Calculated properties

[optB86b-vdW] Mg8Bi in I4/mmm: electronic DOS in a window of about ±0.4 eV centered on the Fermi energy = 0.404 states/eV per atom
[DFT-HSE06] bixbyite In2O3 in Ia-3, Ti on In's site next to Zn on In's site (remark: the host may rearrange around Ti_In–Zn_In(+2)): (2+/+) defect level above the top of the valence band = 0.23 eV, (2+/+) defect level below the bottom of the conduction band = 2.37 eV
[r²SCAN shifted to the HSE06 gap] olivine-type NaSmGeO₄: static refractive index n(0) = 1.73, electronic contribution to the dielectric constant = 2.99, 589 nm refractive index = 1.75, long-wavelength birefringence = 0.029, optical birefringence at 589 nm = 0.030, Abbe coefficient = 48
[r²SCAN+rVV10] K2PuO2Cl4 in C2/m: m*h,b = 1.5 mₑ, effective mass of holes at 27° to the ab-plane normal = 2.4 mₑ, hole effective mass at 3° from [101] = 6.5 mₑ
[DFT-r2SCAN] Mg5Ir2Cu in Pbam: N_5d(EF) of Ir in states/(eV·Ir atom) = 0.55, N_3d(EF) of Cu in states/(eV·Cu atom) = 0.062
[r²SCAN+rVV10] Fe₂Co₃ in I4/mmm, partner: Ag(001), face: (0 0 1): work of adhesion to Ag(001) (r2SCAN+rVV10) = 3.26 J m-2, adhesion-to-cohesion ratio for contact with silver (001) at the r²SCAN-rVV10 level = 1.277, excess energy per unit area of the interface with silver (001) at the r²SCAN+rVV10 level = 1.17 J m-2
[r²SCAN+U] MnFe2Sb2(PO4)6 in R-3: vibrational free energy F_vib at T = 50 K = 92 meV per atom, vibrational free energy F_vib at T = 100 K = 91 meV per atom, vibrational free energy F_vib at T = 200 K = 83 meV per atom, vibrational free energy F_vib at T = 298 K = 70 meV per atom, vibrational free energy F_vib at T = 600 K = -3 meV per atom, vibrational free energy F_vib at T = 1000 K = -152 meV per atom
[vdW-DF3-opt2] chalcopyrite manganese germanium diarsenide (remark: in its own antiferromagnetic order): net spin moment = 0.00 μ_B/atom
[DFT-r2SCAN] Ca₂ZnGa in Amm2: unscreened Drude plasma frequency ħω_p = 3.86 eV, lowest bare plasma energy over all polarisations = 2.45 eV, ħω of the lowest plasmon = 11.04 eV, plasmonic FOM (−Re ε/Im ε) at 633 nm = 0.80, solar absorptance αs (opaque) = 36 %, daylight transmission at 10 nm thickness = 42 %
[DFT-PBEsol] Cs₂HfBr₂I₄ in C2/m: enthalpy of formation = -1.59 eV/atom
[r²SCAN's bands fitted to HSE06's (with spin-orbit coupling)] Tl2SiTe3 in P21/c, temperature: 600, bands: hse06, carriers: electrons, doping: 19: bandgap of the input band structure (HSE06 with SOC) = 0.77 eV
[r²SCAN with HSE06 band edges] Ba₂SrWO₆ in C2/m, O-site F, 4i site at (0.28, 0, 0.21), under the growth conditions most favorable for the defect (remark: further charges may be stable): E_form (EF at midgap) = -0.73 eV
[MACE-MPA-0 (machine-learned potential)] RbB₃S₅ in P1: softest optical mode frequency at q = 0 (negative if unstable) = 54.70 cm⁻¹
[DFT-r2SCAN] amorphous Hf76Ti13Al11 oxide (remark: a learned potential made the glass): static dielectric constant ε0 = 19.200
[DFT-r2SCAN] Zn₃Al in C2/m: reflectance dip wavelength = 520 nm, reflectance at the local minimum of the reflection spectrum = 72 %
[DFT-r2SCAN] MgHfNiIr in F-43m (remark: metallic, and in good metals electrons carry most of the heat): Pugh ratio (K/G) = 3.39, speed of sound (longitudinal) = 4.37 km/s, transverse acoustic velocity = 2.01 km/s, Debye velocity = 2.27 km/s, θD = 271 K, minimum lattice thermal conductivity = 0.75 W m-1 K-1